Tl2PuSnTe4 in P2/m was studied in r2SCAN+rVV10, where its magnetic moment equals 0.00 μB per formula unit. K1 Te2 V1 in P2₁/m was studied in DFT (PBE), where its total spin moment equals 2.0 μB per formula unit. La1 N2 Th1 in R-3m was studied in DFT (r2SCAN), where its net magnetic moment equals 0.00 μB per formula unit. Within DFT (PBEsol), Ge6 Ni6 Ti1 in P6/mmm (remark: another spin order may be lower) is found to have a net moment of 0.74 μB/formula unit. Ir2 O1 Y6 in P2₁/c was studied in DFT (r2SCAN), where its total magnetic moment equals 0.32 μB per formula unit. Ga1 Ge3 Sb1 in Imma was studied in r2SCAN+rVV10, where its magnetic moment equals 0.00 μB per formula unit. MnFe2 in Fmmm was studied in PW91 (remark: another spin order may be lower), where its net magnetic moment per f.u. equals 5.34 Bohr magnetons. As1 O12 V3 Zn2 in P1 was studied in DFT (r2SCAN), where its total magnetic moment equals 0.00 μB/formula unit. Within r2SCAN+rVV10, Ge1 O4 Ti1 in I-4m2 is found to have a net magnetic moment of 0.00 μB/formula unit. Mn1 Ni7 in P-6m2 was studied in HISS (remark: another spin order may be lower), where its total magnetic moment equals 9.30 μB per formula unit. Within DFT (r2SCAN), Mn4 Nb1 Ta1 in F-43m (remark: doubtful; other calculations of this phase find no net moment) is found to have a total spin moment per formula unit of 5.36 μB. Within r2SCAN+U, LiMoSiO4 in Pnma is found to have a net moment per formula unit of 0.00 μB.